Calculated properties

- Na2TeO4 (space group Pbcn): DFT-r2SCAN K/G 2.08, v_l 5.24 km s⁻¹, transverse sound velocity 2.83 km s⁻¹, mean acoustic wave velocity 3.16 km s⁻¹, θ_Debye 401 K, minimum lattice contribution to the thermal conductivity 1.1 W m-1 K-1
- Ag2CrV2S6 (space group C2/m): DFT-r2SCAN K/G 3.48, v_l 4.39 km s⁻¹, transverse sound velocity 2.00 km s⁻¹, mean acoustic wave velocity 2.26 km s⁻¹, θ_Debye 248 K, minimum lattice contribution to the thermal conductivity 0.64 W m-1 K-1